Simulation summary

CaRuFeP2 [I-4m2] by SCAN → average volume per atom 15 Å³ per atom